First-principles data

r2SCAN predicts that monoclinic La4IrGe (space group C2/c, no. 15) has a cell volume V of 719.0 Å³ and a number of formula units Z of 4. r2SCAN predicts that Co2GeSi3 (space group R-3m) has a cell volume V (hexagonal axes, 36 atoms) of 467.6 Å³.